Calculated properties

With r²SCAN+rVV10, we obtain for monoclinic CsRb2InCl4 (P2/m, monoclinic) a conventional cell volume (8 atoms) of 286.3 Å³. With rev-vdW-DF2, we obtain for rhombohedral SiCl3 (R-3, rhombohedral) a unit cell volume (hexagonal axes, 24 atoms) of 681.1 Å³. With PBE+D3(BJ), we obtain for rhombohedral bismuth telluride (Bi2Te3) (R-3m, rhombohedral) a cell volume (hexagonal axes) of 501.6 Å³ and a number of formula units Z of 3. Calculations on triclinic LaCu3Mn4O12 (P1, triclinic) with DFT-r2SCAN yield a unit cell volume (Z = 1) of 217.0 Å³. With DFT-r2SCAN, we obtain for TiP-type hafnium phosphide a cell volume (8 atoms) of 143.7 Å³ and a volume per atom of 17.96 Å³. Calculations on orthorhombic Hf3CuN (Cmcm, orthorhombic) with DFT-r2SCAN yield a unit cell volume of 316.4 Å³ and a number of formula units Z of 4. With PET-OMAD-S (machine-learned potential), we obtain for orthorhombic Ni2AlAs (Pmn2_1, orthorhombic) a cell volume (8 atoms) of 104.2 Å³. With DFT-PBEsol, we obtain for Na4OI2 (I4/mmm) a unit-cell volume of 340.9 Å³ and a number of formula units Z of 2. Calculations on cubic LaPb3 (Pm-3m, cubic) with DFT-PBEsol yield a unit cell volume of 116.3 Å³ and a number of atoms in the cell of 4. Calculations on K3Li(SO4)2 (P-3m1) with DFT-r2SCAN yield a unit cell volume of 191.5 Å³, a number of formula units Z of 1 and a volume per atom of 13.68 Å³. With vdW-DF3-opt2, we obtain for PbO (P213) a cell volume V of 155.9 Å³, a number of formula units Z of 4 and a volume per atom of 19.48 Å³. With SCAN, we obtain for Ga3PAsSb (P3m1) a volume of the unit cell (Z = 1) of 143.0 Å³. With HSEsol, we obtain for hexagonal BaAgAs (P-6m2, hexagonal) a volume of the unit cell (Z = 1) of 80.94 Å³. With DFT-HSE06, we obtain for rhombohedral La2PtAl3 (R-3m, rhombohedral) a cell volume V (hexagonal axes, Z = 3) of 381.4 Å³. Calculations on monoclinic Au5Cu4Ga2 (C2/m, monoclinic) with PET-OMat-S (machine-learned potential) yield a unit-cell volume of 340.1 Å³ and a number of formula units Z of 2. Calculations on monoclinic Ag2Ga2SeSTe2 (C2, monoclinic) with DFT-r2SCAN yield a unit cell volume (16 atoms) of 425.5 Å³. Calculations on rhombohedral AgCu3OS (R3m, rhombohedral) with PBE+U+D3 yield a volume of the conventional unit cell (hexagonal axes) of 306.0 Å³ and a number of formula units Z of 3. With r²SCAN+rVV10, we obtain for orthorhombic GdMnSc30Te16S32 (Pmm2, orthorhombic) a unit cell volume (80 atoms) of 1991 Å³. Calculations on orthorhombic K2NaLiZn2Se4 (C222, orthorhombic) with DFT-r2SCAN yield a volume of the conventional unit cell of 490.7 Å³ and a number of formula units Z of 2. Calculations on orthorhombic Sr2Cu3O5 (Cmmm, orthorhombic) with r²SCAN+SOC yield a unit cell volume (20 atoms) of 262.8 Å³ and a volume per atom of 13.14 Å³. With rev-vdW-DF2, we obtain for litharge-type tin monoxide a unit cell volume (4 atoms) of 71.96 Å³. Calculations on trigonal MoNbWC3 (P3m1, trigonal) with DFT-r2SCAN yield a cell volume (6 atoms) of 64.06 Å³ and a volume per atom of 10.68 Å³. With DFT-PBEsol, we obtain for cotunnite hafnia (Pnma, orthorhombic) a unit-cell volume (Z = 4) of 117.4 Å³. Calculations on tetragonal SmSbSe (P4/nmm, tetragonal) with r²SCAN+rVV10 yield a volume of the unit cell (Z = 2) of 155.9 Å³. Calculations on Li2CaZrO4 (I-4m2) with DFT-r2SCAN yield a unit-cell volume (16 atoms) of 189.1 Å³. With HSE06+D3(BJ), we obtain for orthorhombic BiSF (Pnma, orthorhombic) a unit cell volume (12 atoms) of 216.5 Å³. Calculations on orthorhombic zinc metagermanate (ZnGeO3) (Amm2, orthorhombic) with DFT-r2SCAN yield a cell volume V (10 atoms) of 141.9 Å³. Calculations on Y3AgZn2 (P4/mmm) with MACE-MPA-0 (machine-learned potential) yield a conventional cell volume (6 atoms) of 140.3 Å³. With PBE0, we obtain for β-dimolybdenum nitride a unit cell volume (Z = 4) of 140.5 Å³ and a volume per atom of 11.71 Å³. With r²SCAN+U, we obtain for trigonal LiMnF3 (P3c1, trigonal) a unit cell volume of 341.1 Å³, a number of formula units Z of 6 and a volume per atom of 11.37 Å³. With rev-vdW-DF2, we obtain for CuF3 (C2/m) a volume of the conventional unit cell (16 atoms) of 198.8 Å³ and a volume per atom of 12.43 Å³. Calculations on L10 NiPt with EAM (force field) yield a unit-cell volume (2 atoms) of 25.22 Å³.